Simulation summary

Calculations on ZnO in P63mc with r2SCAN with the gap of HSE06, with independent particles yield an optical constant k of the film at 633 nm of 0.00 and a real part of the film's complex refractive index at 633 nm of 2.06.